Computed values

Within PBEsol+DMFT, Pd4Al (I4/m) (on the lattice of Ni4Al) is found to have a maximum dynamically screened moment of a d shell in the paramagnetic state of 0.014 μB, a maximum short-time (τ = 0) d-shell moment of 0.662 μB and a ratio of the quasiparticle effective mass to the band mass of 1.029. Holes in Sr2Sn(Se4)(OH)6·6H2O (P-1) was studied in r2SCAN+SOC (remark: The undoped crystal's own electrons and holes change the coefficient by 10 μV/K or more up to 10¹⁸ per cm³ at 600 K and up to 10¹⁹ at 900 K, and the second set's often at heavier doping and lower temperature too. Those values, of which some even have their sign reversed, hang on the gap, and on giving electrons and holes the same relaxation time. r2SCAN usually makes a gap too narrow. HSE06 gives these bands a gap of 1.45 eV), where its thermopower S with 1e+18 carriers/cm³ at 600 K equals 642 μV K⁻¹, its thermopower S with 1e+19 carriers/cm³ at 600 K equals 508 μV K⁻¹, its thermopower S with 1e+20 carriers/cm³ at 600 K equals 311 μV K⁻¹ and its thermopower S with 1e+21 carriers/cm³ at 600 K equals 115 μV K⁻¹. Ir₂CuAl₄ (R-3m, #166) (+1% biaxial strain in the (0001) plane) was studied in optB88-vdW, where its DOS near E_F (about ±0.2 eV) equals 0.249 states/eV per atom. Within optPBE-vdW, NiCl₂ (P2₁/c, #14) is found to have a Voigt–Reuss–Hill shear modulus of 9.83 GPa, a Young's modulus (Voigt–Reuss–Hill average) of 25.74 GPa and a VRH Poisson's ratio of 0.309. Within r2SCAN+rVV10, CsNdS2 (R-3m) is found to have an average electron effective mass of 0.51 m_e. Within HSE06+SOC, the Cd₀.₉₃₇₅Mg₀.₀₆₂₅Se₀.₂₅Te₀.₇₅/MgTe interface, pseudomorphic on CdTe(001) is found to have an electron barrier from Cd₀.₉₃₇₅Mg₀.₀₆₂₅Se₀.₂₅Te₀.₇₅ into MgTe of 1.207 eV, a hole barrier from Cd₀.₉₃₇₅Mg₀.₀₆₂₅Se₀.₂₅Te₀.₇₅ into MgTe of 0.555 eV, a theoretical bandgap of Cd₀.₉₃₇₅Mg₀.₀₆₂₅Se₀.₂₅Te₀.₇₅ of 1.173 eV and a theoretical bandgap of MgTe of 2.935 eV. A vacant Sr site (VSr) in SrMgSbF (P4/nmm, #129) was studied in r2SCAN with HSE06 band edges, where its trap level E_t − E_v (0/−) equals 0.03 eV, its trap depth E_c − E_t (0/−) equals 1.65 eV, its trap level E_t − E_v (−/2−) equals 0.13 eV and its trap depth E_c − E_t (−/2−) equals 1.56 eV. CrGe₃ (Pmma, #51) was studied in r2SCAN, where its atomic volume equals 20.8 A^3/atom. Within AMSET without the carriers' screening of phonons (r2SCAN's bands fitted to HSE06's, with spin-orbit coupling), InS (P6₃/mmc, #194) (temperature: 900, bands: hse06, carriers: holes, doping: 19) is found to have a μ_p at 900 K from AMSET of 8 cm²/(V s), a second-best-axis μ_p at 900 K computed with AMSET of 3 cm²/(V s), a ratio of POP to total scattering rate for holes in the pristine crystal at T = 900 K of 86 %, a polar optical phonon scattering rate of holes in the pure crystal at 900 K of 252.5 per ps, a μ_p from AMSET at 900 K and 10¹⁹ holes/cm³ of 7 cm²/(V s) and a p-type conductivity at p = 10¹⁹ cm⁻³ and 900 K (AMSET) of 11 S/cm. Within r2SCAN, Ca₂PbGe₂ (P4/mbm, #127) is found to have a mass per unit volume of 5.63 g/cc, a formation energy ΔE_cp relative to the most competing phases of 21 meV per atom, an E_coh of 3.55 eV per atom and a density of states at the Fermi level of 0.45 per eV per atom. Within r2SCAN+rVV10, a-C₀.₅₇H₀.₄₃ (1.825 g/cm3) (remark: a learned potential made the glass; this method failed its lab check; its conductivities tend to be low) is found to have a thermal conductivity (Allen-Feldman, 300 K) of 0.970 W/(m K) and a thermal diffusivity at 300 K of 0.525 mm²/s. Within PBEsol+U, Rb₂MgMnF₆ (P4/mmm, #123) (+1.5% biaxial strain in the (001) plane, other dimensions held) (remark: not the ground state) is found to have a highest spin magnetic moment among all atomic sites of 4.694 μB. Within r2SCAN, TcO2 (P21/c) is found to have a mean force-constant self-term for Tc of 454 N/m and a mean force-constant self-term for O of 250 N/m. Within r2SCAN+U, Ca₂AlMoO₆ (P2₁/c, #14) is found to have an atomic volume of 10.9 A^3/atom. A random alloy of ZnSn0.5Si0.5As2 (I-42d) was studied in HSE06, where its theoretical band gap equals 1.33 eV. Within r2SCAN+rVV10, InSnGeAs (R3m, #160) (temperature: 300) is found to have a relative weight of four-phonon processes in the scattering of heat-conducting phonons at 300 K (r2SCAN Boltzmann transport) of 20.4 %, a MFP below which phonons contribute 50% of κ_lat at 300 K (r²SCAN, BTE) of 360.0 nm and an increase in lattice thermal conductivity on isotopic purification at 300 K (dispersion-corrected r2SCAN) of 3.4 %.